Computed values

At the r²SCAN+rVV10 level, TlHg3O2F3 (space group Pc, monoclinic) shows a D_calc of 10.19 g/cc and a cohesive energy of the solid of 2.60 eV atom⁻¹.